Calculated properties

monoclinic ordered CaBiO2I0.25Br0.75 in Cm, no. 8
functional: MACE-MPA-0 (machine-learned potential)
conventional cell volume: 853.1 Å³
number of atoms in the cell: 40